Simulation summary

formula & symmetry & theory & max. polar LO freq. [cm⁻¹] \\
\hline
Ba$_2$RuO$_5$ (barium ruthenium oxide) & I4mm & r²SCAN & 941 \\
Dy2VO5 & P21/c & r2SCAN+U and HSE06 & 862 \\